crystal  space group  method  result
monoclinic Nb2Mo2SeS5  Pm  r²SCAN  cell volume 177.0 Å³; number of formula units Z 1
C13H17NOS  P-1  r2SCAN+rVV10  unit-cell volume (66 atoms) 587.4 Å³
BeZrN2  P3m1  r²SCAN  cell volume V (4 atoms) 42.60 Å³
cubic sodium zirconium manganese hydride (NaZrMnH6)  F-43m  r²SCAN  unit cell volume 277.2 Å³; number of atoms in the cell 36; volume per atom 7.700 Å³